Formula; Symmetry; System; Method; Remark; Result
tetragonal Ag₂GeTe₄; I-42m; -; r2SCAN+rVV10; -; states at the Fermi level 0.77 per eV per atom
trigonal RbK₂ScV₂O₈; P-3m1; -; r²SCAN; -; "electrons per atom (filled shells, V 3d) 3.0; band centre from the valence band top (filled shells, V 3d) -2.87 eV; electrons per atom (filled shells, O 2p) 4.9; band centre from the valence band top (filled shells, O 2p) -1.81 eV"
monoclinic SnSe₅(001) surface; C2/m; terminated by Se over Se and Se, from the bulk band edges; HSE06; -; surface electron affinity 5.04 eV
C10H8BrAs3O2; P21/m; -; HSE06+D3(BJ); doubtful: it includes the strain energy of another functional's geometry; energy of formation 0.11 eV per atom
monoclinic BiS₂; C2/m; chlorine substituting for sulfur (Cl_S), 4i site at (0.16, 0, 0.84); r2SCAN+rVV10 with HSE06 band edges; -; emission width at 300 K (hole capture at charge -1) 0.38 eV
triclinic TaSeO₅; P1; -; r²SCAN; -; "elastic constant (C44) 70.7 GPa; elastic constant (C55) 15.1 GPa; elastic constant (C66) 9.1 GPa; elastic constant (C14) -6.3 GPa; elastic constant (C15) -3.6 GPa; elastic constant (C16) 3.8 GPa"
rhombohedral NaAgSr₂Cl₆; R3; -; r2SCAN+rVV10; -; "electrons per atom (filled shells, Ag 4d) 9.9; band centre from the valence band top (filled shells, Ag 4d) -1.32 eV; electrons per atom (filled shells, Cl 3p) 5.8; band centre from the valence band top (filled shells, Cl 3p) -2.28 eV"
orthorhombic SiSe; Cmc2₁; -; r2SCAN+rVV10; -; "energy above hull 47 meV/atom; cohesive energy 4.09 eV/atom; density 3.64 g/cm³"
triclinic Ti₆VO₁₂; P1; -; r2SCAN+U; -; "shear modulus 85 GPa; Young's modulus 224 GPa"
CuGa3P2Se2; P-4m2; -; HSE06 + SOC; -; "undoped Seebeck coefficient (a, 900 K) -512 μV/K; undoped Seebeck coefficient (c, 900 K) -708 μV/K"
orthorhombic IrZnGe₂; Cmcm; -; r²SCAN; -; mean interband ε2 from 800 to 2500 nm 20
ScTiP; P4/nmm; -; MACE-MPA-0 (machine-learned potential); -; energy of formation -1.16 eV per atom